Computed values

HfO7SnSr3 [I4mm]; DFT-PBE; unit-cell volume: 359.1 Å³; number of formula units Z: 2
ScAsO3 [R3m]; DFT-r2SCAN; unit-cell volume (hexagonal axes, Z = 3): 218.0 Å³; volume per atom: 14.53 Å³
MgO5Zn4 [Cm]; DFT-PBEsol; unit-cell volume (20 atoms): 236.9 Å³; volume per atom: 11.84 Å³
MnFeIr2Co2In2 [P-4m2]; PET-OMat-S (machine-learned potential); unit-cell volume (Z = 1): 117.7 Å³
Cl4MgSr [Cmmm]; SevenNet-0 (machine-learned potential); unit-cell volume (12 atoms): 337.5 Å³
Cl6InPbY [P312]; DFT-r2SCAN; unit-cell volume: 300.5 Å³; number of formula units Z: 1
C2TeTm2 [C2/c]; DFT-r2SCAN; unit-cell volume: 383.0 Å³; number of atoms in the cell: 20
AsPtY [P-6m2]; DFT-r2SCAN; unit-cell volume (Z = 1): 60.93 Å³; volume per atom: 20.31 Å³
AlPt2 [Pnma]; DFT-r2SCAN; unit-cell volume: 175.2 Å³; number of formula units Z: 4
Cd3HgS4 [P-43m]; GAM; unit-cell volume: 217.8 Å³; number of formula units Z: 1; volume per atom: 27.23 Å³
CeLa2Te6Tl3 [C2/m]; r²SCAN+rVV10; unit-cell volume: 891.1 Å³; number of formula units Z: 2
HgInLaS3 [Cmcm]; DFT-r2SCAN; unit-cell volume (24 atoms): 681.1 Å³
HfMgSb [P4/nmm]; rev-vdW-DF2; unit-cell volume (Z = 2): 135.7 Å³
TaFeCo2As2 [Pmc21]; DFT-r2SCAN; unit-cell volume: 160.2 Å³; number of formula units Z: 2; volume per atom: 13.35 Å³
Au4In3Sn2Sb [P3m1]; DFT-r2SCAN; unit-cell volume (10 atoms): 238.6 Å³
InLi4O6Tc [C2]; DFT-r2SCAN; unit-cell volume: 233.3 Å³; number of atoms in the cell: 24; volume per atom: 9.720 Å³
CuGa2NaO4 [P-6m2]; DFT-PBEsol; unit-cell volume: 92.81 Å³; number of atoms in the cell: 8
NiCdO4 [Amm2]; DFT (LDA); unit-cell volume (12 atoms): 121.3 Å³; volume per atom: 10.11 Å³
CsCl-type CsF [Pm-3m]; DFT-r2SCAN; unit-cell volume: 48.00 Å³; number of atoms in the cell: 2
Al2Ge3Mn3O12 [Ia-3d]; r²SCAN+U; unit-cell volume: 1685 Å³; number of formula units Z: 8; volume per atom: 10.53 Å³
MgO4SnZn [Pmc21]; DFT-PBE; unit-cell volume (Z = 2): 168.2 Å³; volume per atom: 12.02 Å³
AuNaSb [P63/mmc]; DFT-r2SCAN; unit-cell volume: 148.2 Å³; number of formula units Z: 2
zincblende gallium nitride; GFN1-xTB (tight binding); unit-cell volume: 103.3 Å³; number of atoms in the cell: 8; volume per atom: 12.91 Å³
HfMgPd2 [Fm-3m]; BLYP; unit-cell volume: 288.3 Å³; number of atoms in the cell: 16
Ag16AuCd7O32Si8 [P1]; DFT-r2SCAN; unit-cell volume (Z = 1): 868.5 Å³
B2Ir5Y3 [P4/mbm]; DFT-r2SCAN; unit-cell volume (20 atoms): 315.2 Å³; volume per atom: 15.76 Å³
F12Fe2KLi2Rb3 [P4/nmm]; DFT-r2SCAN; unit-cell volume: 540.4 Å³; number of atoms in the cell: 40; volume per atom: 13.51 Å³
NiO9S3 [Cc]; r²SCAN+U; unit-cell volume: 722.8 Å³; number of atoms in the cell: 52
Sr2ZrTiO6 [P4/mmm]; rigid-ion Morse (force field); unit-cell volume: 132.1 Å³; number of atoms in the cell: 10
wurtzite InN [P63mc]; DFT-r2SCAN; unit-cell volume (4 atoms): 62.36 Å³
Co4RhTa [F-43m]; DFT-PBEsol; unit-cell volume: 285.7 Å³; number of atoms in the cell: 24
Pd2TiZr [P4/mmm]; DFT-r2SCAN; unit-cell volume: 68.09 Å³; number of atoms in the cell: 4